First-principles data

crystal; symmetry; method; result
Sn4GeS6; Cc; r²SCAN + SOC; "hole-band spin splitting 0.00 meV; valence-band spin-splitting coefficient α 0.06 eV Å; conduction band spin-splitting energy 47 meV"
C6H5Ag2ClO5S; P2_1/c; r²SCAN + SOC; "hole-band spin splitting 0.00 meV; valence-band spin-splitting coefficient α 0.00 eV Å; conduction band spin-splitting energy 0.00 meV; k-linear conduction-band spin-splitting coefficient 0.00 eV Å"
C4H4ILiO5; P2_1/c; r²SCAN + SOC; "hole-band spin splitting 0.00 meV; valence-band spin-splitting coefficient α 0.00 eV Å; conduction band spin-splitting energy 0.00 meV; k-linear conduction-band spin-splitting coefficient 0.00 eV Å"
C12H19Cl3N2O; P1; r²SCAN + SOC; "hole-band spin splitting 0.00 meV; conduction band spin-splitting energy 0.00 meV"
ordered Cs0.5Rb0.5NaS; P4mm; r²SCAN + SOC; "hole-band spin splitting 0.00 meV; conduction band spin-splitting energy 0.00 meV"
RbNaMoO4; P2_1/m; r²SCAN + SOC; "hole-band spin splitting 0.00 meV; valence-band spin-splitting coefficient α 0.00 eV Å; conduction band spin-splitting energy 0.00 meV; k-linear conduction-band spin-splitting coefficient 0.00 eV Å"
Ca3Bi2Te6; R-3m; r²SCAN + SOC; "hole-band spin splitting 0.00 meV; valence-band spin-splitting coefficient α 0.00 eV Å; conduction band spin-splitting energy 0.00 meV; k-linear conduction-band spin-splitting coefficient 0.00 eV Å"
Sr2PaP3; C2/m; r²SCAN + SOC; "hole-band spin splitting 0.00 meV; valence-band spin-splitting coefficient α 0.00 eV Å; conduction band spin-splitting energy 0.00 meV; k-linear conduction-band spin-splitting coefficient 0.00 eV Å"